We ran r2SCAN shifted to the HSE06 gap + SOC on KTl(HF2)2 [I422] and found that its direct optical absorption onset E<sub>onset</sub> at 1 μm⁻¹ is 5.81 eV, its computed absorption edge offset above E<sub>g</sub> is 0.36 eV, its direct optical absorption onset E<sub>onset</sub> at 10 μm⁻¹ is 5.99 eV, its α<sub>dir</sub>(589 nm) is 0.00 per μm and its ideal solar cell efficiency η (thickness L = 0.5 μm, direct absorption) is 0.0 %.

We ran r2SCAN meta-GGA on the (0001) surface of Co2In3 [P-3m1] (10.5 Å film) and found that its mean nearest-neighbour (NN) spacing is 2.652 Å, its geometric slab thickness excluding atomic radii is 9.064 Å and its shortest interatomic contact is 2.629 Å.